r²SCAN+U predicts that Co2Ti3Nb(PO4)6 (R3) has a G of 56.4 GPa, an elastic modulus (E) of 148 GPa, a Poisson ratio (ν) of 0.31, a density ρ of 3.43 g/cm^3, a bulk modulus under hydrostatic loading of 128 GPa and a universal anisotropic index of 0.15.
DFT (r2SCAN) gives the strontium iron platinum oxide SrFePtO₆ (No. 149) a G of 43.0 GPa, an elastic modulus (E) of 114 GPa, a Poisson ratio (ν) of 0.33, a density ρ of 6.05 g/cm^3, a bulk modulus under hydrostatic loading of 102 GPa and a universal anisotropic index of 1.0.
DFT (r2SCAN) predicts that HfVMo intermetallic (No. 74) has a G of 53.5 GPa, an elastic modulus (E) of 146 GPa, a Poisson ratio (ν) of 0.37, a density ρ of 10.6 g/cm^3, a bulk modulus under hydrostatic loading of 183 GPa and a universal anisotropic index of 0.13.
DFT (r2SCAN) gives the silver gold aluminum oxide AgAuAl₂O₄ (No. 187) a G of 68.3 GPa, an elastic modulus (E) of 182 GPa, a Poisson ratio (ν) of 0.34, a density ρ of 7.93 g/cm^3, a bulk modulus under hydrostatic loading of 181 GPa and a universal anisotropic index of 5.0.
DFT (r2SCAN) predicts that Sr₅TaN₄F₂ (No. 38) has a G of 29.4 GPa, an elastic modulus (E) of 77.1 GPa, a Poisson ratio (ν) of 0.31, a density ρ of 5.23 g/cm^3, a bulk modulus under hydrostatic loading of 66.9 GPa and a universal anisotropic index of 0.55.
r²SCAN+D4 predicts that bismuth diselenide (No. 12) has a G of 9 GPa and an elastic modulus (E) of 25 GPa.
DFT (r2SCAN) predicts that Ta₂Co intermetallic (No. 140) has a G of 83 GPa and an elastic modulus (E) of 222 GPa.
DFT (r2SCAN) predicts that Y₄AsP₂S (No. 10) has a G of 63.1 GPa, an elastic modulus (E) of 153 GPa, a Poisson ratio (ν) of 0.22, a density ρ of 4.75 g/cm^3, a bulk modulus under hydrostatic loading of 90.0 GPa and a universal anisotropic index of 0.44.